Simulation summary

We ran r2SCAN on FeNiF$_{6}$ (P2$_{1}$/c) and found that its total spin moment is 0.00 μB/formula unit.

We ran r2SCAN on ErZnAsSe (P4/nmm) (remark: 4f moments left out) and found that its total magnetic moment per formula unit is 0.00 μB.

When Co2NiRuAl4 (Pmm2) is calculated with PBEsol, the magnetic moment per formula unit is 0.22 μB.

When Ba$_{4}$CaCu$_{2}$O$_{9}$C (Amm2) is calculated with r2SCAN, the net magnetic moment is 0.00 μB per formula unit.

When rocksalt gadolinium nitride is calculated with PBE0, the magnetic moment is 7.0 μB per formula unit.

When Sr2VInAl2S8 (P-42m) is calculated with MS0 (remark: another spin order may be lower), the total spin moment per formula unit is 2.00 μB.

When MnCoNbSi2 (I-4m2) is calculated with LDA (remark: not the ground state), the total magnetic moment per formula unit is 1.71 μ_B.

We ran r2SCAN on InAu$_{3}$ (Pmmn) and found that its total magnetic moment is 0.00 μB/formula unit.